Simulation summary

rock salt dysprosium antimonide / r2SCAN+rVV10 / first-neighbor distance r(Dy–Sb) 3.08 Å
K2CdSeS (P21/m) / r2SCAN+rVV10 / first-neighbor distance r(Cd–S) 2.44 Å / first-neighbor distance r(Cd–Se) 2.72 Å / first-neighbor distance r(K–S) 3.07 Å
Y4Rh (I4/m) / DFT (r2SCAN) / first-neighbor distance r(Y–Rh) 2.96 Å
Ti3Nb3Si4 (Amm2) / DFT (r2SCAN) / shortest Si–Si distance 2.38 Å / first-neighbor distance r(Ti–Si) 2.55 Å / first-neighbor distance r(Nb–Si) 2.57 Å
Sc8Ge3BiTe4 (R-3m) / DFT (r2SCAN) / first-neighbor distance r(Sc–Ge) 2.74 Å / first-neighbor distance r(Sc–Bi) 2.89 Å / first-neighbor distance r(Sc–Te) 2.91 Å
MoRhP2 (P63/mmc) / DFT (r2SCAN) / first-neighbor distance r(Rh–P) 2.41 Å / first-neighbor distance r(Mo–P) 2.47 Å
La2NiGe2 (C2/m) / DFT (r2SCAN) / first-neighbor distance r(Ni–Ge) 2.45 Å / first-neighbor distance r(La–Ni) 2.98 Å / first-neighbor distance r(La–Ge) 3.02 Å
LiCuGa2Se4 (I-42m) / DFT (r2SCAN) / first-neighbor distance r(Cu–Se) 2.41 Å / first-neighbor distance r(Ga–Se) 2.44 Å / first-neighbor distance r(Li–Se) 2.48 Å
K3SeF (Pm-3m) / r2SCAN+rVV10 / first-neighbor distance r(K–F) 2.53 Å / first-neighbor distance r(K–Se) 3.57 Å
WMo2Al8 (C2/m) / DFT (r2SCAN) / first-neighbor distance r(Mo–Al) 2.54 Å / first-neighbor distance r(W–Al) 2.64 Å / shortest Al–Al distance 2.65 Å
PdSO4 (palladium sulfate) (C2/c) / DFT (r2SCAN) / first-neighbor distance r(S–O) 1.48 Å / first-neighbor distance r(Pd–O) 2.02 Å
Ta11Ru (Immm) / DFT (r2SCAN) / first-neighbor distance r(Ta–Ru) 2.78 Å / shortest Ta–Ta distance 2.81 Å